Compound; Space group; measured; Method; Heat capacity Cv at 50 K [J/(mol K)]; Heat capacity Cv at 100 K [J/(mol K)]; Heat capacity Cv at 200 K [J/(mol K)]; Heat capacity Cv at 298 K [J/(mol K)]; Heat capacity Cv at 600 K [J/(mol K)]; Heat capacity Cv at 1000 K [J/(mol K)]
AgRh(PO4)2; P-1; -; r2SCAN; 31; 80; 155; 200; 263; 284
CrPSeS3; C2/m, no. 12; -; r2SCAN+rVV10; 25.8; 66.6; 111.0; 128.4; 143.4; 147.6
Ti2Si; P-62m; -; r2SCAN; 6.3; 28.5; 55.2; 64.8; 72.0; 73.8
Bi2Ge2Te5; R3m; -; r2SCAN+rVV10; 129.6; 190.8; 215.1; 220.5; 223.2; 224.1
Cr4GaNiSe8; F-43m, no. 216; -; r2SCAN; 84; 207; 300; 326; 343; 347
strontium gallium tantalate (Sr2GaTaO6); C2/m, no. 12; -; r2SCAN; 37; 96; 166; 199; 234; 243
Cu2La2O5; P42/m, no. 84; -; r2SCAN; 32.4; 85.5; 156.6; 188.1; 214.2; 220.5
Ir3MgSi7; R-3c, no. 167; -; r2SCAN; 41; 118; 206; 239; 265; 271
ordered Mg0.5Hg0.5Te; P-4m2, no. 115; -; r2SCAN+rVV10; 24.8; 37.4; 45.8; 47.8; 49.4; 49.6
Cs2Sb3O(PO4)3; P-1; -; r2SCAN; 116; 200; 304; 372; 466; 500
ZrO2; P42/nmc; heat capacity = 51.6 J/(mol K) (tetragonal, ceramic, 298 K); r2SCAN; 7.2; 22.2; 44.4; 56.4; 69.3; 72.6
PdBi2O4; P4/ncc, no. 130; -; r2SCAN; 38.5; 74.2; 121.1; 144.2; 165.9; 171.5
Al(OH)3; P212121; Al(OH)3 (gibbsite, P21/c): heat capacity = 91.7 J/(mol K) (298 K); r2SCAN; 2.8; 18.2; 55.3; 82.6; 122.5; 142.8
Sc3AsSe2; Immm, no. 71; -; r2SCAN; 36.6; 93.0; 130.8; 141.0; 147.6; 148.8
Sr2CaP4; Fdd2; -; r2SCAN+rVV10; 42.0; 99.4; 145.6; 160.3; 170.8; 172.9
DyRbS2; R-3m, no. 166; -; r2SCAN+rVV10; 33.6; 64.8; 88.0; 94.0; 98.4; 99.2
FeOF3; P-1; -; r2SCAN+U+rVV10; 28.5; 55.5; 88.0; 102.5; 116.5; 121.5
Ba2Sr2P2O; I4/mmm; -; r2SCAN+rVV10; 68.6; 120.4; 154.7; 164.5; 172.2; 173.6
dibismuth trimolybdenum dodecaoxide (Bi2Mo3O12); P21/c, no. 14; -; r2SCAN; 76; 160; 264; 320; 388; 410
Fe4SrSb12; Im-3, no. 204; -; r2SCAN; 151; 298; 382; 405; 420; 422
Sn2CoDy; P-1, no. 2; -; r2SCAN; 42.8; 74.8; 92.0; 96.0; 98.8; 99.6
InBaGeF; P4/nmm, no. 129; -; r2SCAN+rVV10; 39.2; 71.6; 90.8; 95.6; 98.8; 99.2
CoSr3ON2; P4/mmm, no. 123; -; r2SCAN; 37.1; 88.9; 134.4; 151.9; 167.3; 172.2
Zr4O5N2; I4cm, no. 108; -; r2SCAN; 20; 73; 158; 206; 253; 266